r2SCAN run on Mn₂O(AsO₄) (C2/c) finished: magnetic moment = 0.00 μB per formula unit
BEEF-vdW run on L10 CoPt (P4/mmm) finished: magnetic moment = 2.30 μB per formula unit
r2SCAN run on LuCu₃O₄ (Pm3̄n) finished: magnetic moment = 0.00 μB per formula unit
r2SCAN run on NdHf4N6 (Cmcm) (remark: 4f moments left out) finished: magnetic moment = 0.00 μB per formula unit
vdW-DF run on PdCuCo₄ (P4/mmm) (remark: another spin order may be lower) finished: magnetic moment = 7.80 μB per formula unit
r2SCAN+rVV10 run on yttrium tritelluride (Cmcm) finished: magnetic moment = 0.00 μB per formula unit
vdW-DF-cx run on lead selenide (Cmcm) finished: magnetic moment = 0.00 μB per formula unit
r2SCAN run on Mg₆Zn₁₁As₂Te₁₄ (Fmm2) finished: magnetic moment = 0.00 μB per formula unit
r2SCAN+rVV10 run on MgIn10Se16 (P-4m2) finished: magnetic moment = 0.00 μB per formula unit
r2SCAN+rVV10 run on CaZnSi (P63/mmc) finished: magnetic moment = 0.00 μB per formula unit
r2SCAN run on skutterudite-type nickel triphosphide finished: magnetic moment = 0.00 μB per formula unit
r2SCAN+rVV10 run on RuNbO₅ (P2₁/c) finished: magnetic moment = 0.00 μB per formula unit
r2SCAN+rVV10 run on ZnGa2O2 (Pnnm) finished: magnetic moment = 0.00 μB per formula unit
rev-vdW-DF2 run on Bi₂Sn₂S₅ (P3̄m1) finished: magnetic moment = 0.00 μB per formula unit
r2SCAN run on Ba6Nb2O11 (Cm) finished: magnetic moment = 0.00 μB per formula unit
PBE run on Li₂FeSbO₆ (R3) finished: magnetic moment = 0.00 μB per formula unit
r2SCANh run on half-Heusler TiPtSn finished: magnetic moment = 0.00 μB per formula unit
r2SCAN run on ZrAsSe (P4/nmm) finished: magnetic moment = 0.00 μB per formula unit
r2SCAN run on Nb₆WMn (I4/mmm) finished: magnetic moment = 0.00 μB per formula unit
r2SCAN+rVV10 run on Na₂HgSn (Cmcm) finished: magnetic moment = 0.00 μB per formula unit
r2SCAN+U run on Li₅Fe₇O₁₂ (P2/m) finished: magnetic moment = 25.00 μB per formula unit
LAK run on Cu₂MnAl Heusler alloy (Fm3̄m) finished: magnetic moment = 3.89 μB per formula unit
PBEsol run on MnCo₂Al₂Ga₂ (F222) (remark: another spin order may be lower) finished: magnetic moment = 1.51 μB per formula unit
r2SCAN run on Ba₃OsN₃ (P6₃/m) finished: magnetic moment = 0.00 μB per formula unit